First-principles data

1. MnPd12Sb3 in P4/mmm: r²SCAN dNN(Pd–Sb) 2.74 Å, dNN(Mn–Pd) 2.78 Å, NN Pd–Pd separation 2.78 Å
2. Ag2Ga2Se3S in C2, F on Se's site, site 2a at 0 0.72 0: HSE06 E(+1/−1) - E_VBM 1.49 eV, E_CBM - E(+1/−1) 0.15 eV
3. LiCr(CO3)2 in R-3, No. 148: r²SCAN ΔHf -1.88 eV atom⁻¹
4. Ta3W2Rh in P4/mmm, No. 123: r²SCAN single-crystal elastic constant C11 367 GPa, single-crystal elastic constant C12 236 GPa, single-crystal elastic constant C13 174 GPa, single-crystal elastic constant C33 405 GPa, single-crystal elastic constant C44 62.1 GPa, single-crystal elastic constant C66 75.8 GPa
5. TaNbW2S8 in P3m1, No. 156, neutral W-site vacancy (site 1 of 2), pure-element reservoirs, 36-atom supercell: MACE-MPA-0 (machine-learned potential) (remark: doubtful: it includes the strain energy of another functional's geometry) formation energy E_f 4.82 eV
6. CaTi2O5 in Pmmn, No. 59: r2SCAN+rVV10 magnetic moment per atom 0.00 μB per atom
7. MgMoN2 in P63/mmc, Re on Mo's site: r2SCAN with HSE06 band edges number of unpaired electrons (q = +1) 0.00, number of unpaired electrons (q = 0) 1
8. Ba2AgAu3Bi4 in P-4m2, No. 115: r2SCAN+rVV10 density of states at the Fermi energy including spin-orbit interaction 0.33 per eV per atom
9. Ba3LaFe2O9 in P-3m1, No. 164: r2SCAN+U density of states at the Fermi energy 0.17 per eV per atom
10. Na3Np2PuS6 in C2/m, No. 12: r²SCAN valence-band hole effective mass at an angle of 2° to a 0.89 m₀, effective mass of holes in the b direction 2.4 m₀, effective hole mass along a direction tilted 2° from the normal to the a–b plane 17 m₀
11. Tl3PrSm2Se6 in C2/m: r2SCAN+rVV10 electron density-of-states effective mass 2.5 m₀, 300 K effective density of conduction-band states NC 9.7e+19 per cm³, ΔE to next CB 0.21 eV, hole effective mass mh* 0.28 m₀, hole DOS effective mass 0.29 m₀, VB effective density of states at 300 K 4e+18 per cm³
12. CaPb2SnCl8 in P2/m, No. 10: r2SCAN+rVV10 distance to the convex hull 61 meV/atom, energy of cohesion 3.54 eV atom⁻¹, mass density 3.93 g cm⁻³, DFT+SOC formation energy -1.621 eV atom⁻¹
13. GaAl2N3 in Cm, No. 8: r²SCAN (remark: signs depend on the cell's orientation) piezoelectric polarisation per unit strain, e11 0.57 C/m2, piezoelectric polarisation per unit strain, e12 -0.45 C/m2, piezoelectric polarisation per unit strain, e13 -0.01 C/m2, piezoelectric polarisation per unit strain, e15 -0.71 C/m2, piezoelectric polarisation per unit strain, e24 0.18 C/m2, piezoelectric polarisation per unit strain, e26 -0.26 C/m2
14. ZrGe2O6, (10-11) thin film, slab thickness of about 12 Å, surface indexed in the ordered cell: PBEsol electron affinity χ 3.93 eV
15. RbLiGeBr4 in P21/m: r2SCAN+rVV10 electron density-of-states effective mass 2.0 m₀, 300 K effective density of conduction-band states NC 6.9e+19 per cm³, ΔE to next CB 0.01 eV, hole effective mass mh* 2.6 m₀, hole DOS effective mass 2.6 m₀, VB effective density of states at 300 K 1.1e+20 per cm³
16. GdBi2O4Cl (001) in P4/mmm, No. 123, terminated by half a plane of Cl, with Bi beneath, from the bulk band edges: HSE06 surface electron affinity χ 5.07 eV